Calculated properties

Task: estimate the r2SCAN+rVV10 result for amorphous Te-Ge-Se (31 at.% Ge and 21 at.% Se, balance Te) (remark: a learned potential made the glass).
Answer: phonon entropy at 300 K 5.41 k_B per atom and vibrational zero-point energy 22.8 meV per atom

Task: estimate the r2SCAN+rVV10 result for amorphous In-Sn-Ga-Al-O (cation ratio In:Sn:Ga:Al = 48:25:18:9) (remark: a learned potential made the glass).
Answer: phonon entropy at 300 K 2.45 k_B per atom and vibrational zero-point energy 67.1 meV per atom